{"compound": "Ca1 Sc1 Zn2", "space_group": "P4/mmm", "method": "DFT (r2SCAN)", "unit-cell volume [Å³]": 84.44, "number of formula units Z": 1}
{"compound": "Cl1 F6 Pu2", "space_group": "Immm", "method": "DFT (r2SCAN)", "conventional cell volume (Z = 2) [Å³]": 275.0}
{"compound": "Cd1 Hg3 Te6 Zn2", "space_group": "P1", "method": "PET-MAD-S 1.6 (machine-learned potential)", "unit cell volume (Z = 1) [Å³]": 394.7}
{"compound": "ordered Ta₀.₅Nb₀.₅WSe₀.₅S₃.₅", "space_group": "Pm", "method": "PBE+D3(BJ)", "unit-cell volume [Å³]": 220.1, "number of atoms in the cell": 12, "volume per atom [Å³]": 18.34}